NaP3 in R-3m, #166 by GGA-PBEsol -> lowest Γ-point phonon frequency excluding acoustic modes (imaginary reported as negative) 55.44 cm^-1
B3N2P in Imm2, #44 by PET-OMAD-S (machine-learned potential) -> lowest Γ-point phonon frequency excluding acoustic modes (imaginary reported as negative) 369.2 cm^-1
CoCuAl2 in Fm-3m, #225 by PET-OMat-S (machine-learned potential) -> lowest Γ-point phonon frequency excluding acoustic modes (imaginary reported as negative) 151.2 cm^-1
InAl2P2N in I-4m2 by PET-OMAD-S (machine-learned potential) -> lowest Γ-point phonon frequency excluding acoustic modes (imaginary reported as negative) 55.91 cm^-1
TiSi2C3 in P3m1, -0.75% biaxial strain in the (0001) plane by GGA-PBEsol -> lowest Γ-point phonon frequency excluding acoustic modes (imaginary reported as negative) 123.3 cm^-1, lattice thermal conductivity (κ_xx + κ_yy + κ_zz)/3 at 300 K 119.4 W/m·K, κ_L (⊥ c, 300 K) 152.1 W/m·K, lattice thermal conductivity κ_L along c at 300 K 54.17 W/m·K, lattice thermal conductivity (κ_xx + κ_yy + κ_zz)/3 at 300 K with one isotope per element 134.8 W/m·K
AgCuAl in P3m1 by DFT-LDA -> lowest Γ-point phonon frequency excluding acoustic modes (imaginary reported as negative) 86.38 cm^-1
ScAlAs2 in P-4m2, #115 by r2SCAN meta-GGA -> lowest Γ-point phonon frequency excluding acoustic modes (imaginary reported as negative) 78.81 cm^-1
CdHgZnTe3 in P3m1 by PET-OMAD-S (machine-learned potential) -> lowest Γ-point phonon frequency excluding acoustic modes (imaginary reported as negative) 21.00 cm^-1
Mg3Sb2 in P-3m1, #164, at 3 GPa by GGA-PBEsol -> lowest Γ-point phonon frequency excluding acoustic modes (imaginary reported as negative) 81.84 cm^-1
LiTlGe in F-43m by vdW-DF-cx -> lowest Γ-point phonon frequency excluding acoustic modes (imaginary reported as negative) 152.9 cm^-1
half-Heusler TiPtSn by GGA-PBEsol -> lowest Γ-point phonon frequency excluding acoustic modes (imaginary reported as negative) 184.1 cm^-1, lattice thermal conductivity (κ_xx + κ_yy + κ_zz)/3 at 300 K 18.80 W/m·K, lattice thermal conductivity (κ_xx + κ_yy + κ_zz)/3 at 300 K with one isotope per element 19.35 W/m·K
TiTaGe2 in P4mm, #99 by GGA-PBEsol -> lowest Γ-point phonon frequency excluding acoustic modes (imaginary reported as negative) 124.2 cm^-1, phonon-limited basal-plane resistivity at 300 K 14.55 uOhm cm, phonon-induced electrical resistivity in the c direction at 300 K 32.79 uOhm cm, electron-phonon coupling constant λ 0.443, electronic mean free path at T = 300 K 5.891 nm